DFT results

Calculations on MnRh2Al3 (P4/mmm) with HSE06 yield a unit-cell volume of 81.98 Å³ and a number of atoms in the cell of 6.
With r2SCAN, we obtain for monoclinic Sr2PbGe3Sb3As (Cm, No. 8) a unit-cell volume (Z = 2) of 591.0 Å³.